Simulation summary

TiCoBi [F4̄3m] by vdW-DF3-opt2 → cell volume 212.9 Å³, number of formula units Z 4
BaCa₃Te₄ [Cmmm] by SevenNet-l3i5+D3(BJ) (machine-learned potential) → conventional cell volume 545.4 Å³, number of atoms in the cell 16, volume per atom 34.09 Å³
In₃AlN₄ [Pm] by PBE → volume of the conventional unit cell 116.0 Å³, number of formula units Z 1
FeC₄O₄ [Ibam] by r²SCAN+rVV10 → volume of the unit cell 488.3 Å³, number of formula units Z 4
LaCoZn [P-6m2] by PET-OMat-S (machine-learned potential) → cell volume (Z = 1) 62.70 Å³
KYGeSe3 [P21/m] by r²SCAN+rVV10 → cell volume V (12 atoms) 348.5 Å³, volume per atom 29.04 Å³
fcc Co by PBE → unit cell volume 43.64 Å³, number of atoms in the cell 4
PbHg₃SSe₃ [P3m1] by r2SCAN → volume of the unit cell 247.4 Å³, number of formula units Z 1, volume per atom 30.93 Å³
HgIBr [P4₂mc] by r²SCAN+D4 → unit cell volume (6 atoms) 223.4 Å³
YZrF7 [P21] by r2SCAN → cell volume 278.6 Å³, number of formula units Z 2
zinc-blende NbN [F-43m] by revTPSS → unit cell volume 109.1 Å³, number of atoms in the cell 8
CsInBr2 [Pmc21] by r²SCAN+rVV10 → cell volume V (8 atoms) 285.9 Å³, volume per atom 35.74 Å³